{"compound": "Al₀.₅₆Zr₀.₂₆Hf₀.₁₈Ox glass", "method": "r²SCAN+rVV10", "remark": "a learned potential made the glass; this method failed its lab check; its conductivities tend to be low", "κAF at 100 K [W/mK]": 0.422, "κAF at 150 K [W/mK]": 0.639, "κAF at 200 K [W/mK]": 0.808, "κAF at 250 K [W/mK]": 0.934, "κAF at 400 K [W/mK]": 1.15, "κAF at 500 K [W/mK]": 1.21}